Simulation summary

Crystal & Space group & Functional & Remark & Energy relative to the composition-weighted average of Mg$_5$ZnS$_3$Se$_3$ and Mg$_5$ZnTe$_3$Se$_3$ in their R3 forms [meV/atom] \\
\hline
Mg$_5$ZnTe$_2$SSe$_3$ & P1 & HSE & doubtful: it includes the strain energy of another functional's geometry & 0.872 \\